DFT results

Al2Au4MgMn (R-3m, rhombohedral)
functional: r²SCAN
volume: 16.4 Å3/atom

BiGeTe3 (P-31m, trigonal)
functional: MACE-MPA-0+D3(BJ) (machine-learned potential)
volume: 32.4 Å3/atom

CuMoNiTi3 (I4/mmm, tetragonal), -1% biaxial strain in the (110) plane
functional: r²SCAN+rVV10
volume: 14.2 Å3/atom

ordered SbTe0.5S2.5 (Cmcm, orthorhombic)
functional: HSE06+D3
volume: 28.4 Å3/atom

GeOTi2 (R3m, rhombohedral)
functional: HSE
volume: 12.6 Å3/atom

Al5Cr3O12 (P321, trigonal)
functional: r²SCAN+U
volume: 8.9 Å3/atom

Ag2Te2Se (C2/m)
functional: HISS
volume: 26.2 Å3/atom

CoNiV4Se8 (P-1), at 15 GPa
functional: PET-OMAD-S (machine-learned potential)
volume: 14.5 Å3/atom